Simulation summary

Within HISS, monoclinic CoPdNi3 [Cm, monoclinic] (remark: another spin order may be lower) is found to have a total magnetic moment per formula unit of 4.92 μB.